Calculated properties

Na₂Pb₂Ge₂O₇ (#147) was studied in DFT-r2SCAN, where its total magnetic moment equals 0.00 μB/formula unit.
RbAgMn2Br6 (C2/c) was studied in r2SCAN+U+rVV10, where its total magnetization per formula unit equals 0.00 μB.
Within DFT-HSE06, Cu₂Nb₈O₂₁ (#12) is found to have a net magnetic moment of 0.00 μB per formula unit.
Within WC, V₂Si₃C₃Sn₂ (#156) (remark: another spin order may be lower) is found to have a total spin moment of 4.65 μB/formula unit.
Within DFT-r2SCAN, MgMnInS4 (Imma) is found to have a total spin moment of 4.00 μB per formula unit.
CaSn₃Te₄ (#160) was studied in r2SCAN+rVV10, where its magnetic moment equals 0.00 μB/formula unit.
Within DFT-PBEsol, UCoSn (#189) is found to have a net magnetisation of 1.90 μB per formula unit.
V₄Co₃Ru (#229) was studied in DFT-PBEsol (remark: another spin order may be lower), where its magnetic moment equals 6.15 μB/formula unit.